We ran HSE on B1 Bi1 O3 in P21/c, #14 and found that its formation enthalpy is -1.86 eV per atom.